With r²SCAN, we obtain for Hf3TiZn2 (P4mm) a B$_0$ of 118 GPa.
Calculations on K2SnCl4F2 (C2/m) with r2SCAN+rVV10 yield an energy above the hull (EAH) of 16 meV atom⁻¹, a cohesive energy of 3.56 eV atom⁻¹, a ρ of 2.93 g/cm³ and a heat of formation with spin-orbit effects included of -2.190 eV atom⁻¹.
With r²SCAN, we obtain for marcasite-type NiSe$_2$ (Pnnm) a number of electrons in occupied 3d states per Ni atom of 8.6, a band center ε_3d − E$_{VBM}$ of occupied Ni states of -2.73 eV, a number of electrons in occupied 4p states per Se atom of 4.4 and a band center ε_4p − E$_{VBM}$ of occupied Se states of -4.09 eV.
With r²SCAN, we obtain for the (211) surface of V6ReGa (Pm-3) an electron work function of 4.2 eV.